Computed values

- C4H6NiO6 in No. 14: r2SCAN+U+rVV10 shifted to the HSE06 gap direct absorption onset at α = 1 μm⁻¹ 5.84 eV, calculated absorption edge offset above E_g 0.09 eV, direct absorption onset at α = 10 μm⁻¹ 5.89 eV, direct contribution to the absorption coefficient at 589 nm 0.00 per μm, ideal solar conversion efficiency of a 0.5 micron thick PV cell without phonon-assisted absorption 0.0 %